First-principles data

r2SCAN meta-GGA predicts that Re substituting for In in delafossite CuInO2 (space group R-3m) (1 in 7) has a cell parameter a of 3.313 Å, a c lattice constant of 17.31 Å, an average distance from the impurity site to the 6 nearest atoms of 2.047 Å and a lattice volume change on a per-atom basis of 0.269 %.
HSE06 hybrid DFT predicts that Be2 Cd1 Hg1 Te4 (space group I-4, no. 82) has a cell parameter a of 6.146 Å, a c lattice constant of 11.84 Å, a calculated density of 6.248 g/cc and an average nearest-neighbor distance ⟨dNN⟩ of 2.549 Å.
r2SCAN meta-GGA predicts that Al3 Ga1 Sb4 (space group P-4m2, no. 115) has a cell parameter a of 4.365 Å, a c lattice constant of 12.31 Å, a calculated density of 4.515 g/cc and an average nearest-neighbor distance ⟨dNN⟩ of 2.669 Å.
HSE06 hybrid DFT predicts that aluminum substituting for thallium in Ag1 Cl6 Li2 Tl1 (space group R3, no. 146) (1 in every 4 substituted) has a cell parameter a of 6.541 Å, a c lattice constant of 17.95 Å, an average distance from the impurity site to the 6 nearest atoms of 2.343 Å and a lattice volume change on a per-atom basis of -2.026 %.
r2SCAN meta-GGA gives tin substituting for rhodium in In1 O6 Rh1 Sr3 (space group R-3c, no. 167) (1 in every 4 substituted) a cell parameter a of 9.713 Å, a c lattice constant of 11.50 Å, an average distance from the impurity site to the 6 nearest atoms of 2.078 Å and a lattice volume change on a per-atom basis of 2.346 %.
HSE06 hybrid DFT predicts that hydrogen substituting for oxygen (site 1 of 4) in monoclinic lanthanum orthovanadate (1 in every 16 substituted) has a cell parameter a of 6.755 Å, a b-axis lattice constant of 7.230 Å, a c lattice constant of 8.452 Å, a mean nearest-neighbor distance dNN of the dopant site of 1.687 Å and a lattice volume change on a per-atom basis of -0.277 %.
HSE06 hybrid DFT gives Cs1 I2 K1 O6 (space group Pm, no. 6) a cell parameter a of 4.580 Å, a b-axis lattice constant of 6.490 Å, a c lattice constant of 6.580 Å, a calculated density of 4.432 g/cc, an average nearest-neighbor distance ⟨dNN⟩ of 2.051 Å and an angle between the a and c axes of the conventional cell of 91.55 degrees.
DFT (PBEsol) predicts that Co2 Na7 O6 (space group C2/c, no. 15) has a cell parameter a of 14.738 Å, a b-axis lattice constant of 5.714 Å, a c lattice constant of 10.445 Å and an interaxial angle β of 105.29 degrees.